Simulation summary

Crystal & Symmetry & Functional & Result \\
\hline
trigonal CaScHfN$_3$ & P3$_1$12 & DFT (r2SCAN) & conventional cell volume (Z = 3) 223.7 Å³; volume per atom 12.43 Å³ \\
tetragonal Ba$_2$SrTi$_3$O$_9$ & P4mm & revPBE & conventional cell volume (Z = 1) 200.8 Å³ \\
tetragonal HfScN$_2$ & P4/nmm & DFT (r2SCAN) & conventional cell volume 91.62 Å³; number of formula units Z 2 \\
hexagonal LiInSi & P6$_3$mc & r2SCAN+rVV10 & conventional cell volume 118.4 Å³; number of formula units Z 2 \\
CdGaAlSe3Te & P1 & PET-MAD-S 1.6 (machine-learned potential) & conventional cell volume (7 atoms) 194.7 Å³; volume per atom 27.81 Å³ \\
hexagonal TaPt$_3$ & P6$_3$/mmc & DFT (r2SCAN) & conventional cell volume (8 atoms) 124.8 Å³ \\
monoclinic CrZrCN & Cm & MACE-MPA-0 (machine-learned potential) & conventional cell volume 82.52 Å³; number of formula units Z 2 \\
monoclinic BaGe$_7$N$_{10}$ & Pc & hybrid DFT (HSE06) & conventional cell volume 501.5 Å³; number of atoms in the cell 36; volume per atom 13.93 Å³ \\
orthorhombic CuInSSe & I2$_1$2$_1$2$_1$ & WC & conventional cell volume 358.8 Å³; number of atoms in the cell 16 \\
vacancy-ordered double perovskite cesium zirconium bromide & - & rev-vdW-DF2 & conventional cell volume 1262 Å³; number of formula units Z 4; volume per atom 35.05 Å³ \\
tetragonal Y$_5$RhPd$_4$ & P4/mmm & DFT (PBEsol) & conventional cell volume (Z = 1) 204.8 Å³; volume per atom 20.48 Å³ \\
monoclinic NbTe2 & C2/m & r2SCAN+D3(BJ) & conventional cell volume 473.5 Å³; number of formula units Z 6 \\
monoclinic NaSr$_5$GeSe$_5$ & Pm & DFT (r2SCAN) & conventional cell volume 1454 Å³; number of formula units Z 4 \\
orthorhombic BaSrYNbO$_6$ & P222 & DFT (r2SCAN) & conventional cell volume (40 atoms) 586.0 Å³ \\
trigonal CdZnSe$_2$ & P3m1 & DFT (PBEsol) & conventional cell volume 302.1 Å³; number of atoms in the cell 12; volume per atom 25.17 Å³ \\
Fe7Co & Cmmm & MACE-MPA-0 (machine-learned potential) & conventional cell volume 189.2 Å³; number of formula units Z 2 \\